Computed values

According to r²SCAN+rVV10, rhombohedral AcAgNa₂Cl₆ (R3) has a distance to the convex hull of 94 meV per atom, a cohesion energy of 3.80 eV/atom, a ρ_calc of 3.67 g cm⁻³ and a formation energy with SOC of -2.082 eV/atom.
According to r²SCAN, Rb2RaTa2O7 (I4/mmm) has a distance to the convex hull of 0.0 meV per atom, a cohesion energy of 6.15 eV/atom, a ρ_calc of 7.71 g cm⁻³ and a formation energy with SOC of -2.913 eV/atom.
At the r²SCAN level, triclinic Ba₃V₂O₁₈P₄ (P-1) shows a distance to the convex hull of 0.0 meV per atom, a cohesion energy of 5.78 eV/atom and a ρ_calc of 4.03 g cm⁻³.
According to r²SCAN, MnCuAs (Pnma) has a distance to the convex hull of 49 meV per atom, a cohesion energy of 3.58 eV/atom and a ρ_calc of 7.06 g cm⁻³.
According to r²SCAN, Sr2SnSe3F2 (Pnma) has a distance to the convex hull of 0.0 meV per atom, a cohesion energy of 4.38 eV/atom, a ρ_calc of 5.14 g cm⁻³ and a formation energy with SOC of -2.352 eV/atom.
According to r²SCAN+U, erythrosiderite (K₂FeCl₅·H₂O) has a distance to the convex hull of 0.0 meV per atom and a ρ_calc of 2.33 g cm⁻³. Measurements on it find a density of 2.4 g/cm³ (erythrosiderite).
At the r²SCAN+rVV10 level, Rb2CdSnCl6 (R-3) shows a distance to the convex hull of 33 meV per atom, a cohesion energy of 3.16 eV/atom, a ρ_calc of 3.44 g cm⁻³ and a formation energy with SOC of -1.723 eV/atom.
At the r²SCAN+rVV10 level, triclinic C₁₃H₁₃N₃O₅ (P-1) shows a distance to the convex hull of 358 meV per atom, a cohesion energy of 4.87 eV/atom and a ρ_calc of 1.54 g cm⁻³.
At the r²SCAN+rVV10 level, trigonal Mg₂AgCs₃Cl₈ (P-3m1) shows a distance to the convex hull of 59 meV per atom, a cohesion energy of 3.46 eV/atom and a ρ_calc of 3.22 g cm⁻³.
According to r²SCAN+U, tetragonal V₂Mn₂BaO₈ (I4₁/acd) has a distance to the convex hull of 0.0 meV per atom and a ρ_calc of 4.60 g cm⁻³.
According to r²SCAN, Tl2CrO4 (Pnma) has a distance to the convex hull of 0.0 meV per atom, a cohesion energy of 4.26 eV/atom, a ρ_calc of 6.93 g cm⁻³ and a formation energy with SOC of -1.488 eV/atom. When it is measured, the density is 6.91 g/cm³ and the formation enthalpy is -225.8 kcal/mol (298 K).
According to r²SCAN+rVV10, monoclinic BeCdTe₂ (Cm) has a distance to the convex hull of 38 meV per atom, a cohesion energy of 3.01 eV/atom, a ρ_calc of 5.61 g cm⁻³ and a formation energy with SOC of -0.441 eV/atom.
According to r²SCAN+U, monoclinic PuCs₃Cl₇ (Cm) has a distance to the convex hull of 48 meV per atom and a ρ_calc of 3.55 g cm⁻³.
At the r²SCAN+rVV10 level, triclinic C₈H₅NO₂ (P-1) shows a distance to the convex hull of 336 meV per atom, a cohesion energy of 5.36 eV/atom and a ρ_calc of 1.55 g cm⁻³.
At the r²SCAN level, YTaNi2Sn2 (Pmn21) shows a distance to the convex hull of 0.0 meV per atom, a cohesion energy of 5.18 eV/atom, a ρ_calc of 8.92 g cm⁻³ and a formation energy with SOC of -0.525 eV/atom.
According to r²SCAN, trigonal Sn₂K₂Ge₂O₇ (P-3m1) has a distance to the convex hull of 0.0 meV per atom, a cohesion energy of 4.58 eV/atom, a ρ_calc of 4.30 g cm⁻³ and a formation energy with SOC of -1.821 eV/atom.
At the r²SCAN+U level, triclinic Mo₃Fe₂O₁₂ (P-1) shows a distance to the convex hull of 25 meV per atom and a ρ_calc of 3.90 g cm⁻³.
At the r²SCAN level, monoclinic Mo₃ZrNa₂O₁₂ (C2/c) shows a distance to the convex hull of 7 meV per atom, a cohesion energy of 5.70 eV/atom and a ρ_calc of 4.56 g cm⁻³.
At the r²SCAN+U level, orthorhombic Ta₂CuO₆ (Pmmm) shows a distance to the convex hull of 0.0 meV per atom, a ρ_calc of 8.14 g cm⁻³ and a formation energy with SOC of -2.667 eV/atom.
At the r²SCAN+rVV10 level, Rb2TiSe2S (P-1) shows a distance to the convex hull of 22 meV per atom, a cohesion energy of 4.01 eV/atom and a ρ_calc of 3.41 g cm⁻³.
At the r²SCAN level, Cs3AuSi4 (Pmmn) shows a distance to the convex hull of 0.0 meV per atom, a cohesion energy of 3.25 eV/atom, a ρ_calc of 4.14 g cm⁻³ and a formation energy with SOC of -0.240 eV/atom.
According to r²SCAN+rVV10, C6H4N2O7U (C2) has a distance to the convex hull of 192 meV per atom, a cohesion energy of 5.59 eV/atom, a ρ_calc of 3.00 g cm⁻³ and a formation energy with SOC of -1.038 eV/atom.
According to r²SCAN+U, trigonal VSnCdF₆ (P-31c) has a distance to the convex hull of 100 meV per atom, a ρ_calc of 4.77 g cm⁻³ and a formation energy with SOC of -2.552 eV/atom.
At the r²SCAN level, monoclinic CsLaC₂O₆ (C2/c) shows a distance to the convex hull of 7 meV per atom, a cohesion energy of 6.00 eV/atom and a ρ_calc of 4.11 g cm⁻³.
At the r²SCAN level, trigonal HgGeWO₆ (P312) shows a distance to the convex hull of 100 meV per atom, a cohesion energy of 4.91 eV/atom, a ρ_calc of 8.32 g cm⁻³ and a formation energy with SOC of -1.634 eV/atom.
At the r²SCAN+rVV10 level, C14H14Cu2I2N4 (P-1) shows a distance to the convex hull of 225 meV per atom, a cohesion energy of 4.77 eV/atom, a ρ_calc of 2.52 g cm⁻³ and a formation energy with SOC of -0.021 eV/atom.
At the r²SCAN level, hexagonal NaAmO₅C (P6₃/mmc) shows a distance to the convex hull of 79 meV per atom, a cohesion energy of 5.22 eV/atom, a ρ_calc of 5.80 g cm⁻³ and a formation energy with SOC of -2.117 eV/atom.
At the r²SCAN+rVV10 level, orthorhombic LiRb₂Sb (Cmcm) shows a distance to the convex hull of 1 meV per atom, a cohesion energy of 2.12 eV/atom, a ρ_calc of 3.22 g cm⁻³ and a formation energy with SOC of -0.600 eV/atom.
According to r²SCAN+U, hexagonal Na₂CoPO₄F (P6₃/m) has a distance to the convex hull of 0.0 meV per atom and a ρ_calc of 3.49 g cm⁻³.
According to r²SCAN+rVV10, Cs2ZrI4Cl2 (C2/m) has a distance to the convex hull of 27 meV per atom, a cohesion energy of 3.53 eV/atom, a ρ_calc of 4.41 g cm⁻³ and a formation energy with SOC of -1.745 eV/atom.
At the r²SCAN level, cubic AgLuFr₂F₆ (Fm-3m) shows a distance to the convex hull of 0.0 meV per atom, a ρ_calc of 7.12 g cm⁻³ and a formation energy with SOC of -3.170 eV/atom.
According to r²SCAN, triclinic NpBi₂AgO₈ (P-1) has a distance to the convex hull of 85 meV per atom, a cohesion energy of 4.41 eV/atom, a ρ_calc of 8.27 g cm⁻³ and a formation energy with SOC of -1.480 eV/atom.